Calculated properties

[r²SCAN] Sr6Sn2O (P2_1/c, #14): calculated direct gap E_g,dir with spin-orbit coupling included = 0.49 eV
[r²SCAN] KPb2P5O15 (Pc): calculated direct gap E_g,dir with spin-orbit coupling included = 4.41 eV
[r²SCAN+rVV10] Rb2BiScTe4 (P2/m, #10): calculated direct gap E_g,dir with spin-orbit coupling included = 1.16 eV
[r²SCAN] CeThN3H (P3m1): calculated direct gap E_g,dir with spin-orbit coupling included = 1.23 eV